First-principles data

| compound | space group | method | HSE06 share of the thermal expansion from γ > 0 modes offset by γ < 0 modes at 300 K [%] |
|---|---|---|---|
| tetragonal In8NiSc2 | No. 123 | first-order quasi-harmonic phonons in HSE06 (with r2SCAN's k-mesh correction) | 0.00 |